First-principles data

paraelectric LiNbO3 by r2SCAN meta-GGA -> cell volume (hexagonal axes) 318.6 Å³, number of atoms in the cell 30, volume per atom 10.62 Å³
Hf2 S3 Se5 Sn2 (No. 8) by PET-OMat-S+D3(BJ) (machine-learned potential) -> volume of the conventional unit cell 581.7 Å³, number of formula units Z 2, volume per atom 24.24 Å³
Mg1 O3 Zn2 (No. 44) by GGA-PBE -> cell volume V (12 atoms) 147.7 Å³
C6 Hf1 Si2 V3 (No. 156) by HSE06 hybrid DFT -> unit-cell volume (Z = 1) 139.4 Å³
B1 Mo1 O4 Pb1 (No. 26) by r2SCAN meta-GGA -> unit cell volume 366.2 Å³, number of formula units Z 4, volume per atom 13.08 Å³
Hf2 Rh1 V3 (No. 166) by GGA-PBEsol -> unit cell volume (hexagonal axes) 283.4 Å³, number of atoms in the cell 18, volume per atom 15.74 Å³
O3 V2 (No. 166) by PET-MAD-S 1.6 (machine-learned potential) -> unit-cell volume (hexagonal axes, Z = 3) 276.0 Å³
As3 Ce2 Cu2 O1 (No. 129) by r2SCAN meta-GGA -> volume of the unit cell (16 atoms) 289.4 Å³
Te2 V1 (No. 164) by r2SCAN+D3(BJ) -> unit cell volume 76.88 Å³, number of formula units Z 1
Al4 La1 Sr1 (No. 44) by r2SCAN meta-GGA -> unit-cell volume (Z = 2) 294.8 Å³
Ba2SrZr2SnO9 (Cmmm) by MACE-MPA-0 (machine-learned potential) -> conventional cell volume (Z = 2) 447.6 Å³
Cd2 Hg2 S3 Te1 (No. 8) by vdW-DF-C09 -> cell volume 440.7 Å³, number of formula units Z 2, volume per atom 27.55 Å³
L12 Pd3Pt by GGA-PBE -> cell volume V (Z = 1) 61.32 Å³
BiSb3O6 (P1) by rev-vdW-DF2 -> unit cell volume 178.7 Å³, number of atoms in the cell 10, volume per atom 17.87 Å³
Nb1 Ru3 V1 W1 (No. 99) by GGA-PBEsol -> unit-cell volume (Z = 1) 86.53 Å³
rutile RuO2 by r2SCAN meta-GGA -> cell volume V 62.35 Å³, number of formula units Z 2
Ca1 O6 Ru1 Sr2 (No. 225) by HSEsol (remark: not the ground state) -> unit cell volume (40 atoms) 532.1 Å³
rock-salt CaO (Fm-3m) by r2SCAN+rVV10 -> unit cell volume (8 atoms) 110.2 Å³
Cu1 Hf1 Ti1 (No. 123) by DFT-LDA -> conventional cell volume 95.50 Å³, number of formula units Z 2
Cd2Sc2O5 (Cmcm) by r2SCAN meta-GGA -> unit cell volume (36 atoms) 437.8 Å³, volume per atom 12.16 Å³
Ba1 Ge3 Pd1 (No. 107) by r2SCAN meta-GGA -> cell volume V (Z = 2) 218.0 Å³
Ruddlesden–Popper Ba3Sn2O7 by r2SCAN meta-GGA -> unit cell volume 371.0 Å³, number of atoms in the cell 24
Mn2 Si1 W1 (No. 225) by DFT-LDA -> cell volume V 185.0 Å³, number of atoms in the cell 16, volume per atom 11.56 Å³
Cl1 Ge1 H3 (No. 36) by r2SCAN+rVV10 -> unit cell volume 312.0 Å³, number of formula units Z 4, volume per atom 15.60 Å³